Computed values

crystal	symmetry	case	theory	remark	result	expt.
CoPt8	I4/mmm	-	DFT (PBEsol)	-	electron phonon coupling lambda (carriers by spin, minority) 0.49; transport electron phonon coupling (carriers by spin, minority) 0.54	-
liebenbergite (Ni2SiO4)	-	at T = 300 K	r2SCAN+U	-	frequency below which heat is carried (50%) 77 cm-1; frequency below which heat is carried (90%) 169 cm-1	-
GaSi3N5	P-6	-	r2SCAN meta-GGA	-	formation energy -0.9 eV per atom	-
Ba7Ge(BO3)6	R-3	-	r2SCAN shifted to the HSE06 gap	-	onset of direct absorption at 1 per μm 6.37 eV; calculated onset above band gap 0.59 eV; onset of direct absorption at 10 per μm 7.10 eV; direct absorption at 589 nm 0.00 per μm; efficiency of an ideal solar cell 0.5 μm thick by direct absorption 0.0 %	-
LaMgNiSi2	I-4m2	-	r2SCAN meta-GGA	-	states at the Fermi level per eV per atom of its element (La 5d) 0.42; states at the Fermi level per eV per atom of its element (La 4f) 0.060; states at the Fermi level per eV per atom of its element (Ni 3d) 0.40; states at the Fermi level per eV per atom of its element (Si 3p) 0.23	-
InZrN2	P4/mmm	in the YZrN2 lattice	DFT (PBEsol)	-	bulk modulus 171 GPa	-
UAl2	Fd-3m	-	DFT (PBEsol)	-	net magnetic moment 0.7 μB per atom	-
GaCrO3	C2/c	-	r2SCAN+U	without LO-TO splitting	highest zone-center phonon frequency 758 cm⁻¹	-
Tm2RuB6	Pbam	-	r2SCAN meta-GGA	-	reflectance (450 nm) 46 %; reflectance (550 nm) 48 %; reflectance (633 nm) 48 %; reflectance (650 nm) 48 %	-
NaBa4CuO4(CO3)2	I-42m	-	r2SCAN meta-GGA	-	refractive indices for light polarised (across c) 1.893; refractive indices for light polarised (along c) 1.825	-
Mg4Sb5As3	P1	-	DFT (PBEsol)	doubtful	mean electronic relative permittivity 10.86; long-wavelength refractive index (mean over directions) 3.295	-
K2CaZnSTe2	Cm	-	PET-OMat-S (machine-learned potential)	-	lowest optical phonon at the zone centre (negative if imaginary) 58.15 cm⁻¹	-
Pd4Cu3Sb	Pmma	-	r2SCAN meta-GGA	-	field gradient Vzz (Sb) -8.37 ×10²¹ V/m²; field gradient's asymmetry (Sb) 0.70; quadrupole coupling size (Sb) 110 MHz; highest NQR line (Sb) 30.5 MHz	-
NbMo2O6	P42nm	-	r2SCAN+U	-	density 5.94 g/cm³	-
AlHf4S8	F-43m	-	r2SCAN meta-GGA	-	shear modulus 34.2 GPa; Young's modulus 89.0 GPa; Poisson ratio 0.30; density 6.10 g/cm³; hydrostatic bulk modulus 73.7 GPa; universal anisotropy index 0.00	-
x-Ca2SiO4	-	electron transport	r2SCAN+SOC	-	Seebeck coefficient at 900 K (doping 1e+18 per cm³) -553 μV/K; Seebeck coefficient at 900 K (doping 1e+19 per cm³) -356 μV/K; Seebeck coefficient at 900 K (doping 1e+20 per cm³) -171 μV/K	-
CdZn4S2Se3	R3m	(11-20) surface, 4.0 Å film	HSE06 hybrid DFT	-	mean distance to the nearest neighbour 2.334 Å; distance between the film's outermost nuclei 2.468 Å; shortest distance between two atoms 2.257 Å	-
SrMgPd5P2	P4/mmm	Se substituting for P, 1 in 8	HSE06 hybrid DFT	doubtful: it includes the strain energy of another functional's geometry	substitution energy 0.4 eV	-
BaAgF4	C2/c	-	r2SCAN meta-GGA	-	elastic constant (C46) 0.3 GPa	-
Ta2NbO8	P1	-	r2SCAN meta-GGA	-	density 6.61 g/cm³; cohesive energy 6.95 eV/atom	-
Eu2MnH6	Fm-3m	-	r2SCAN meta-GGA	-	mean Bader basin volume (Eu) 18.7 Å³; mean Bader basin volume (Mn) 10.9 Å³; mean Bader basin volume (H) 8.1 Å³	-
ZrB12	Fm-3m	(001) in-plane biaxial strain of -1%	HSE06 hybrid DFT	-	calculated band gap 0.0 eV	unstrained ZrB12 (Fm-3m): band gap 0 eV (a metal, no gap)
La2YGaO	P4/mmm	-	r2SCAN meta-GGA	-	absorption of a small sphere in water (400 to 700 nm) 20 μm²/μm³; absorption of a small sphere in water (700 to 1350 nm) 4.4 μm²/μm³	-
DyCu3S3	R-3	-	r2SCAN meta-GGA	-	electron mass (in the ab plane) 0.80 m_e; electron mass (along c) 0.76 m_e	-